r2SCAN+rVV10 predicts that BiInMg (F-43m) has a plasmonic quality −ε1/ε2 at 633 nm of 1.4, a sunlight absorbed by an opaque piece of 19 %, a daylight through a 10 nm film of 23 % and a mean interband ε2 from 800 to 2500 nm of 128.